Computed values

At the r2SCANh level, MoSb2O6 (space group Pc) (no spin) shows a calculated least direct gap of 2.80 eV and a density of 5.64 g/cm³.
At the r2SCAN+U level, MnZrV2O8 (space group P2) shows a calculated least direct gap of 0.90 eV.
At the HSE06 level, Cs4BeP2 (space group C2/m) shows a calculated least direct gap of 2.39 eV.
According to PBE, CeB3CN3 (space group P-62c) has a calculated least direct gap of 0.44 eV.
According to r2SCAN+U+rVV10, CuMnO2 (space group C2/m) has a calculated least direct gap of 1.12 eV.
At the HSE06 level, tetragonal SiS2 (space group I-42d) shows a calculated least direct gap of 4.18 eV.
According to r²SCAN, Mg2S5 (space group Pc) has a calculated least direct gap of 1.96 eV.
At the r²SCAN level, AgPdF6 (space group P-1) shows a calculated least direct gap of 0.71 eV.
According to HSE06, B3As (space group R3) has a calculated least direct gap of 2.38 eV.
According to HSE06, NaNdTe2 (space group I41/amd) (remark: 4f levels left out) has a calculated least direct gap of 1.58 eV.
At the r²SCAN level, RbCd2As2H (space group I4mm) shows a calculated least direct gap of 0.91 eV.
According to HSE06, HAsO2 (space group Pna21) has a calculated least direct gap of 5.22 eV.
At the HSE06 level, Cs2Sn5S11 (space group P1) shows a calculated least direct gap of 2.26 eV.
According to HSE06, PbGeSe2 (space group R-3m) has a calculated least direct gap of 0.41 eV.
At the HSE06 level, Sr3MgPbSn (space group Pmc21) shows a calculated least direct gap of 0.30 eV and an energy above competing phases of 32 meV/atom.
At the HSE06 level, Hg2Sb2O7 (space group Fd-3m) shows a calculated least direct gap of 1.74 eV.